First-principles data

crystal & symmetry & method & conventional cell volume (Z = 2) [Å³] \\
\hline
Nb2Fe3Rh & P63/mmc & r²SCAN & 170.4 \\